DFT results

ScHfN2 (P4/mmm, tetragonal) by PET-OMat-S (machine-learned potential) => unit cell volume (Z = 1) 46.13 Å³
IrO2 (P42/mnm) by LAK => unit cell volume (Z = 2) 66.31 Å³
MoMn3B4 (Pm) by DFT (r2SCAN) => unit cell volume (8 atoms) 72.48 Å³
SrMg9Pt2 (I41/amd, tetragonal) by DFT (r2SCAN) => cell volume V 1049 Å³, number of atoms in the cell 48
InAlS2 (I4/mcm, tetragonal) by PET-OMAD-S (machine-learned potential) => unit-cell volume 353.1 Å³, number of formula units Z 4
MgZn2O3 (Cmc21, orthorhombic) by DFT (PBEsol) => volume of the conventional unit cell (Z = 4) 284.5 Å³, volume per atom 11.86 Å³
SnCd4Se5 (I-4) by r²SCAN+SOC => conventional cell volume 610.4 Å³, number of formula units Z 2
barium hydride iodide (P4/nmm, tetragonal) by DFT (PBEsol) => unit cell volume (Z = 2) 164.2 Å³
BaScP2O8 (P-3m1) by DFT (PBEsol) => unit cell volume (Z = 1) 177.2 Å³
Hf2VN3 (I4/mmm) by MACE-MPA-0 (machine-learned potential) => unit-cell volume 131.5 Å³, number of atoms in the cell 12
CdHg3STe3 (Pmm2, orthorhombic) by Stillinger-Weber (force field) => unit cell volume 250.6 Å³, number of formula units Z 1
BaPt3Ga4 (P4/mmm, tetragonal) by DFT (PBEsol) => conventional cell volume (8 atoms) 155.5 Å³
orthorhombic caesium lead bromide by PET-OMat-S (machine-learned potential) => cell volume (Z = 4) 810.2 Å³
zinc monoxide (P63/mmc, hexagonal) by rev-vdW-DF2 (remark: doubtful) => volume of the unit cell (Z = 2) 57.80 Å³
Ni3Sn2Te2 (R-3m, rhombohedral) by DFT (r2SCAN) => conventional cell volume (hexagonal axes, Z = 3) 405.9 Å³, volume per atom 19.33 Å³
MgSnS3 (R-3, rhombohedral) by rev-vdW-DF2 => unit cell volume (hexagonal axes) 635.1 Å³, number of atoms in the cell 30